We ran r2SCAN+rVV10 shifted to the HSE06 gap on Zn3(TeO3)2Cl2 [C2/m] and found that its photon energy at which the direct absorption coefficient reaches 1 μm⁻¹ is 4.29 eV, its calculated blueshift of the absorption onset from the bandgap is 0.21 eV, its photon energy at which the direct absorption coefficient reaches 10 μm⁻¹ is 5.27 eV, its 589 nm absorption coefficient due to k-conserving transitions is 0.00 per μm and its photovoltaic efficiency limit of a 0.5 μm film from direct optical transitions is 0.0 %.
We ran r2SCAN+rVV10 shifted to the HSE06 gap on C6H6O2S [P21/c] and found that its photon energy at which the direct absorption coefficient reaches 1 μm⁻¹ is 3.10 eV, its calculated blueshift of the absorption onset from the bandgap is 0.04 eV, its photon energy at which the direct absorption coefficient reaches 10 μm⁻¹ is 3.22 eV, its 589 nm absorption coefficient due to k-conserving transitions is 0.00 per μm and its photovoltaic efficiency limit of a 0.5 μm film from direct optical transitions is 3.4 %.